Simulation summary

- MnTeO$_{4}$ (I4$_{1}$md): r²SCAN+U conventional cell volume (24 atoms) 281.8 Å³, volume per atom 11.74 Å³
- Pt$_{4}$SnS$_{6}$ (platinum tin sulfide) (R$\bar{3}$m): r²SCAN+rVV10 cell volume V (hexagonal axes, Z = 3) 792.3 Å³, volume per atom 24.01 Å³
- strontium manganite (SrMnO$_{3}$) (P6$_{3}$mc): r²SCAN+U unit cell volume (10 atoms) 126.0 Å³, volume per atom 12.60 Å³
- intermetallic FeMo$_{5}$Co (Amm2): DFT-r2SCAN conventional cell volume 408.8 Å³, number of formula units Z 4